Within optB88-vdW, Au2Cu in Fmmm (I4mm order) (remark: doubtful: it includes the strain energy of another functional's geometry) is found to have a ΔE relative to the I4/mmm configuration of -0.219 meV per atom.